According to r2SCAN+rVV10, orthorhombic Ca3Ni (Cmcm) (remark: metallic, and in good metals electrons carry most of the heat) has a B/G of 1.95, a speed of longitudinal sound waves of 4.21 km/s, a vt of 2.32 km/s, a mean sound velocity vm of 2.59 km/s, a Debye temp. of 248 K and a minimal lattice thermal conductivity (k_min) of 0.51 W/(m K).
According to r2SCAN meta-GGA, Ba2SiO4 (P21/m) (-2.4% biaxial strain in the (100) plane) (remark: doubtful: two programs disagree under PBEsol) has a hole effective mass (harmonic mean over directions) of 6.274 m_e.
According to LAK, monoclinic In2AsP (Cm) has a volume per atom of 28.3 Å^3/atom.
At the r2SCAN meta-GGA level, hexagonal CaRh3GaGe (P-6m2) shows an ε″ (interband, 3 eV) of 7.3 and an ε″ (interband, 5 eV) of 6.2.
According to HSE06 with spin–orbit coupling, the Si1−xSnx (x = 0.03125)/Si1−xGex (x = 0.53125) heterojunction, coherently strained to (001)-oriented Si has a conduction band offset (Si0.46875Ge0.53125 relative to Si0.96875Sn0.03125) of 0.199 eV, a valence band offset (Si0.96875Sn0.03125 relative to Si0.46875Ge0.53125) of -0.412 eV, a theoretical Eg(Si0.96875Sn0.03125) of 0.971 eV and a theoretical Eg(Si0.46875Ge0.53125) of 0.758 eV.
According to GGA-PBEsol, tetragonal ZnIn2PbAs4 (I-42m) has a Hill shear modulus of 25.57 GPa, a modulus of elasticity (Hill average) of 66.40 GPa, an elastic modulus C11 of 76.16 GPa, an elastic modulus C12 of 43.94 GPa, an elastic modulus C13 of 43.83 GPa and an elastic modulus C33 of 78.81 GPa.
At the r2SCAN with HSE06 band edges level, antimony at the selenium position in orthorhombic PtSnSe (Pca2_1) (in the growth environment that most promotes this defect) shows a formation energy at the VBM for charge state 0 of 1.10 eV and a formation energy at the VBM for charge state -1 of 1.11 eV.
According to r2SCAN with hybrid band edges, the GaN/amorphous Y0.8Al0.2O1.5 interface (remark: a learned potential made the glass) has a valence band offset (GaN relative to Y0.8Al0.2O1.5) of 1.092 eV.
According to r2SCAN meta-GGA, a neutral yttrium vacancy in tetragonal YSi3 (I4/mmm) (Wyck. 4d, frac. coords [0, 0.5, 0.25], Y-rich regime) has a defect formation enthalpy ΔHf of 2.72 eV.
At the r2SCAN meta-GGA level, TmOs2Si2 (I4/mmm) shows an ε″ (interband, 0.5 eV) of 46, an ε″ (interband, 0.75 eV) of 34, an ε″ (interband, 1 eV) of 25, an ε″ (interband, 1.25 eV) of 20, an ε″ (interband, 1.5 eV) of 13 and an ε″ (interband, 2 eV) of 6.8.
According to r2SCAN+U, monoclinic AgNiF6 (P2_1/c) (absolute temperature 300 K) has an intragrain lattice thermal conductivity along a for a grain size of 100 nm of 5.3 W/(m K), an intragrain lattice thermal conductivity along b for a grain size of 100 nm of 5.9 W/(m K) and a phonon thermal conductivity in the c direction inside one 100 nm grain of 5.1 W/(m K).
At the HSE06 hybrid DFT level, In2SnO5 (C2/c) shows a volume per atom of 12.8 Å^3/atom.
According to GFN1-xTB (tight binding), Al6PAs5 (R3) has a lowest zone-centre optic mode frequency (negative when imaginary) of 47.64 cm-1.
At the r2SCAN+D4 level, monoclinic Cu2SiS3 (under uniaxial strain of +3.6% in the [001] direction) shows a lowest zone-centre optic mode frequency (negative when imaginary) of 73.78 cm-1, a mean clamped-ion dielectric constant of 8.208 and a direction-averaged n(0) of 2.865.
According to r2SCAN+rVV10, C10H18Cl4CoN2O2 (P-1) has a Co-site Vzz of -0.82 ×10²¹ V/m², an asymmetry parameter η of the Co EFG tensor of 0.08, an abs(CQ) for Co of 8.32 MHz and a highest-frequency Co NQR line of 1.78 MHz.
At the r2SCAN meta-GGA level, rhombohedral BaSrNF (R3m) (remark: signs depend on the cell's orientation) shows an ionic part of the EO coefficient r22 of 5.02 pm/V, an ionic part of the EO coefficient r13 of 4.65 pm/V, an ionic part of the EO coefficient r51 of 1.81 pm/V and an ionic part of the EO coefficient r33 of -1.48 pm/V.
According to r2SCAN meta-GGA, ZrIrCu (Cmcm) has an ε″ (interband, 0.5 eV) of 85, an ε″ (interband, 0.75 eV) of 47, an ε″ (interband, 1 eV) of 29, an ε″ (interband, 1.25 eV) of 21, an ε″ (interband, 1.5 eV) of 23 and an ε″ (interband, 2 eV) of 20.
According to r2SCAN+rVV10, Cs2Au2ZrTe4 (C222) has a B/G of 1.79, a speed of longitudinal sound waves of 2.66 km/s, a vt of 1.50 km/s, a mean sound velocity vm of 1.67 km/s, a Debye temp. of 152 K and a minimal lattice thermal conductivity (k_min) of 0.30 W/(m K).
At the r2SCAN meta-GGA level, tetragonal CoNi3Pt12 (P4/mmm) shows a volume per atom of 14.4 Å^3/atom.
At the r2SCAN meta-GGA level, tetragonal ScHf2Co3 (P4/mmm) shows a saturation magnetisation μ_0M_s of 0.26 T and a spin polarization of the density of states at the Fermi level of 67 %.
At the r2SCAN meta-GGA level, tetragonal LaYMg (I4mm) shows a free-carrier plasma frequency of 2.69 eV, a r.m.s. Fermi speed of 3.22 ×10⁵ m/s, a lowest plasma frequency ωp of 2.18 eV, a ħω_p (max) of 2.92 eV and a figure of merit ρλ along the optimal transport axis of 20.0 ×10⁻¹⁶ Ω m².
At the r2SCAN meta-GGA level, orthorhombic SrMn4P2 (Cmmm) shows a free-carrier plasma frequency of 2.57 eV, a r.m.s. Fermi speed of 3.41 ×10⁵ m/s, a ρ0 × λ of 26.5 ×10⁻¹⁶ Ω m², a lowest plasma frequency ωp of 0.98 eV, a ħω_p (max) of 3.18 eV and a figure of merit ρλ along the optimal transport axis of 17.1 ×10⁻¹⁶ Ω m².
According to r2SCAN+rVV10 shifted to the HSE06 gap, monoclinic La3ScS6 (P2_1/m) has a theoretical absorption onset relative to the band gap of 0.60 eV, a photon energy at which the direct absorption coefficient reaches 10 μm⁻¹ of 3.40 eV, an absorption coefficient at 589 nm from direct transitions of 0.048 per μm and an ideal PCE at 0.5 μm absorber thickness (direct transitions only) of 10.4 %.
According to r2SCAN+U, Zn2NiWO6 (P21/c) has an abs(CQ) for Ni of 18.9 MHz, a highest-frequency Ni NQR line of 9.48 MHz, a W-site Vzz of 23.9 ×10²¹ V/m² and an asymmetry parameter η of the W EFG tensor of 0.30.